[rev-vdW-DF2] ZrMo₂O₈ in C2/m: cell volume = 331.2 Å³, number of formula units Z = 2